Calculated properties

| compound | space group | system | method | result | observed |
|---|---|---|---|---|---|
| IrPtAg2 | P4/mmm | - | revTPSS | intraband plasma energy for polarisation parallel to the c axis 4.381 eV; (ρλ)_avg over directions 7.188 10⁻¹⁶ Ω m²; in-plane ρλ product 5.701 10⁻¹⁶ Ω m²; ρλ along the c-axis 15.03 10⁻¹⁶ Ω m² | - |
| SrInI | P-3m1 | - | r2SCAN+rVV10 | formation energy from the elements -1.19 eV per atom | - |
| C point defect in the Al16Ga20N36 host | - | - | VASP (HSE06 on PBE+U geometries) | transition level referenced to the VBM 1.256 eV; log10(h⁺ capture coeff.) -7.57 cm³/s; DLTS signal peak temperature Tp 578 K; radiative capture coefficient for electrons 0.668 10⁻¹³ cm³/s | - |
| AuZn2 | Cmcm | - | r2SCAN | majority-minus-minority spin polarisation of the current 0.0 % | - |
| FeGa2 | I-42d | - | r2SCAN | maximum local magnetic moment 2.17 μB; magnetization 0.00 T; FM stabilisation energy against the most favourable competing order -218 meV per magnetic atom | - |
| zinc-blende AlSb | - | at p = 2 GPa | PBEsol | Poisson's ratio νH in the Hill approximation 0.298; longitudinal sound speed in the polycrystalline material 4.816 km s⁻¹; S-wave velocity of the polycrystalline material 2.584 km s⁻¹; Debye temperature from elastic constants 282.4 K | AlSb (F-43m) at ambient pressure: longitudinal speed of sound = 4.85 km/s (298 K), transverse speed of sound = 2.84 km/s; AlSb (zincblende, F-43m) at ambient pressure: Poisson's ratio = 0.33, Debye temperature = 292 K (300 K) |
| Th3SiC | Cmcm | - | PET-OMat | MLIP-predicted thermal pressure coefficient αK_T at 300 K 1.50 MPa/K | - |
| Si: silicon with 2 P added and 3 Si removed, in charge state +1, structure ddafbe | - | - | Our DFT code (PBEsol) | E − E_start -0.47 eV | - |
| WSSe | - | sheet, two layers, turned 180°, S over W | PBE+D3(BJ) | calculated energy gap 1.01 eV | - |
| Au2V2F15 | C2/m | - | r2SCAN+U | mass density 3.98 g/cm^3; energy relative to the most stable decomposition products 39 meV/atom | - |
| Cs2NaInF6 | Fm-3m | - | an optimally tuned hybrid (PBE-based) | tuned percentage of short-range HF exchange 39.6 %; spread Ω of the Wannier function used in the optimal tuning 5.15 Å² | - |
| AlTaO4 | P2/c | - | r2SCAN | shear modulus 112 GPa; elastic modulus 289 GPa | - |
| CaFeOS | P63mc | - | PBEsol+U+V | fraction of d character at the top of the valence band in PBEsol+U+V 23 %; average linear-response Hubbard U 7.14 eV; average metal–ligand intersite Hubbard V from linear response 0.93 eV | - |
| Ba2MgMoN4 | P3121 | - | r2SCAN | calculated Kane energy parameter of the lowest vertical band-to-band transition 0.06 eV | - |
| CaMgSc2O5 | Cmcm | - | PBE | formation energy from the elements -3.21 eV per atom | - |
| Rb2SnI6 | Fm-3m | - | r2SCAN+rVV10 with independent particles and HSE06's gap, where absorption reaches 1 per μm | optical absorption edge taken at α = 1 μm⁻¹ 1.27 eV | - |